Calculated properties

## Na<sub>3</sub>MnNp<sub>2</sub>Se<sub>6</sub> (space group C2/m, #12)
r²SCAN+rVV10 results
mean Bader charge (Na): 0.86 e
mean Bader charge (Mn): 1.21 e
mean Bader charge (Np): 1.84 e
mean Bader charge (Se): -1.24 e

## PBr<sub>5</sub> (space group Pbcm, #57)
r²SCAN+rVV10 shifted to the HSE06 gap results
refractive index at long wavelengths: 2.26
electronic permittivity: 5.13
refractive index at 589 nm: 2.55
birefringence at long wavelengths: 0.088
birefringence at 589 nm: 0.157
Abbe number: 4.1

## SeF<sub>4</sub> (space group P2<sub>1</sub>, #4), P = 0.5 GPa
HSE06+D3(BJ) results
remark: doubtful: it relaxed to a cell whose proportions differ from the given one's by over 8%
computed smallest direct gap: 6.517 eV

## Sr<sub>2</sub>Zn<sub>2</sub>AsP<sub>2</sub> (space group C2/m, #12)
DFT-r2SCAN results
electrons per atom (filled shells, Zn 3d): 10
band centre from the valence band top (filled shells, Zn 3d): -7.73 eV
electrons per atom (filled shells, As 4s): 1.7
band centre from the valence band top (filled shells, As 4s): -10.91 eV
electrons per atom (filled shells, As 4p): 4.4
band centre from the valence band top (filled shells, As 4p): -2.71 eV

## Ge5SSe3Te (space group R3m)
DFT-PBEsol results
computed band gap: 0.27 eV

## Rb2K2V2O7 (space group C2/m)
r²SCAN+SOC results
valence spin splitting: 0.00 meV
valence spin splitting coefficient α: 0.00 eV Å
conduction spin splitting: 0.00 meV
conduction spin splitting coefficient α: 0.00 eV Å

## AgCoF<sub>6</sub> (space group P-1, #2)
r²SCAN+U+rVV10 results
net magnetic moment: 0.00 μB per atom

## CaMg<sub>2</sub>Sb<sub>2</sub>(0001)/Th<sub>2</sub>N<sub>2</sub>Te(103) heterojunction
r²SCAN+rVV10 with HSE06 band edges results
valence offset (film less substrate): 0.88 eV
conduction offset (film less substrate): 0.00 eV